Compound, Symmetry, Functional, Lightness (L*), "CIELAB a* (+ red, − green)", CIE 1976 b* coordinate, CIELAB chroma C*
La7Co2Ag2, Imm2, r2SCAN, 82, 1, 3, 3
Sn4S5, I4/m, r2SCAN+rVV10, 69, -5, -8, 9
CaCu2Al3, P6/mmm, r2SCAN, 84, 0.00, 2, 2
ScZrRu, Ima2, r2SCAN, 78, 1, -1, 1
TaZn2, Fd-3m, r2SCAN, 76, 0.00, 6, 6
BaPtSn3, I4mm, r2SCAN, 79, -1, 1, 1
NbRhTe5, Cmcm, r2SCAN+rVV10, 71, 0.00, -1, 1
Y3RhAg2In3, P-62m, r2SCAN, 77, 1, 8, 8
NaAg2BiO4, P4/nmm, r2SCAN, 50, 4, -5, 7
SrMg11Pt, C2/m, r2SCAN, 90, 0.00, 1, 1
Sc3RuB7, Cmcm, r2SCAN, 72, 0.00, 0.00, 1
Ti8Ga4CN3, P-3m1, r2SCAN, 79, -5, 4, 7
ordered ZrGa0.5Al2.5, Pbam, r2SCAN, 73, 2, -4, 5
LaYRh4, F-43m, r2SCAN, 82, 7, 5, 8
VMoIr6, P-6m2, r2SCAN, 83, 0.00, -3, 3
Sr2MgIn3Ga4, P-4m2, r2SCAN, 81, 1, 0.00, 1